* Tl3PaGe2Te6 (C2/m): r²SCAN+rVV10 ⟨V_Bader⟩(Tl) 32.0 Å3, ⟨V_Bader⟩(Pa) 22.5 Å3, ⟨V_Bader⟩(Ge) 20.4 Å3, ⟨V_Bader⟩(Te) 38.6 Å3
* Zr2Pd9Sn (P4/mmm): r2SCAN meta-GGA ⟨V_Bader⟩(Zr) 12.4 Å3, ⟨V_Bader⟩(Pd) 16.8 Å3, ⟨V_Bader⟩(Sn) 15.9 Å3
* CaAl2Ge2O8 (P-3): r2SCAN meta-GGA ⟨V_Bader⟩(Ca) 12.4 Å3, ⟨V_Bader⟩(Al) 3.5 Å3, ⟨V_Bader⟩(Ge) 7.8 Å3, ⟨V_Bader⟩(O) 17.1 Å3
* Ba2Pd2Al3 (C2/m): r2SCAN meta-GGA ⟨V_Bader⟩(Ba) 29.0 Å3, ⟨V_Bader⟩(Pd) 31.2 Å3, ⟨V_Bader⟩(Al) 16.8 Å3
* LaIr2Sn2 (I4/mmm): r2SCAN meta-GGA ⟨V_Bader⟩(La) 22.0 Å3, ⟨V_Bader⟩(Ir) 25.0 Å3, ⟨V_Bader⟩(Sn) 19.3 Å3
* Ba2RhAu (Amm2): r2SCAN meta-GGA ⟨V_Bader⟩(Ba) 29.3 Å3, ⟨V_Bader⟩(Rh) 32.1 Å3, ⟨V_Bader⟩(Au) 32.8 Å3
* Ti4TaMo (C2/m): r2SCAN meta-GGA ⟨V_Bader⟩(Ti) 12.7 Å3, ⟨V_Bader⟩(Ta) 25.1 Å3, ⟨V_Bader⟩(Mo) 25.1 Å3
* Pd12Cu6Ge (R-3): r2SCAN meta-GGA ⟨V_Bader⟩(Pd) 15.2 Å3, ⟨V_Bader⟩(Cu) 11.4 Å3, ⟨V_Bader⟩(Ge) 13.1 Å3
* NdB6 (Pm-3m): r2SCAN meta-GGA ⟨V_Bader⟩(Nd) 18.3 Å3, ⟨V_Bader⟩(B) 8.7 Å3
* N2S3O5 (P2_1/c): r²SCAN+rVV10 ⟨V_Bader⟩(N) 15.7 Å3, ⟨V_Bader⟩(S) 7.8 Å3, ⟨V_Bader⟩(O) 16.6 Å3
* Tb5Ni2In4 (Pbam): r2SCAN meta-GGA ⟨V_Bader⟩(Tb) 19.0 Å3, ⟨V_Bader⟩(Ni) 20.6 Å3, ⟨V_Bader⟩(In) 30.1 Å3
* VMnB2 (Pnma): r2SCAN meta-GGA ⟨V_Bader⟩(V) 8.8 Å3, ⟨V_Bader⟩(Mn) 9.8 Å3, ⟨V_Bader⟩(B) 8.4 Å3
* Na4TlY3O8 (R-3m): r2SCAN meta-GGA ⟨V_Bader⟩(Na) 8.4 Å3, ⟨V_Bader⟩(Tl) 16.5 Å3, ⟨V_Bader⟩(Y) 12.4 Å3, ⟨V_Bader⟩(O) 16.5 Å3
* K4ZnBi2 (C222_1): r²SCAN+rVV10 ⟨V_Bader⟩(K) 26.4 Å3, ⟨V_Bader⟩(Zn) 35.3 Å3, ⟨V_Bader⟩(Bi) 68.6 Å3
* Ba2ErInS5 (Cmc21): r²SCAN+rVV10 ⟨V_Bader⟩(Ba) 25.8 Å3, ⟨V_Bader⟩(Er) 15.1 Å3, ⟨V_Bader⟩(In) 17.9 Å3, ⟨V_Bader⟩(S) 30.4 Å3
* NbNiCu (P-6m2): r2SCAN meta-GGA ⟨V_Bader⟩(Nb) 13.6 Å3, ⟨V_Bader⟩(Ni) 13.2 Å3, ⟨V_Bader⟩(Cu) 12.7 Å3